DFT results

MgTeO4 (P2/c), at T = 300 K by DFT-r2SCAN => lattice thermal conductivity along the a axis 12 W/(m K), lattice thermal conductivity κl in the b direction 10 W/(m K), κ_lat (c axis) 16 W/(m K)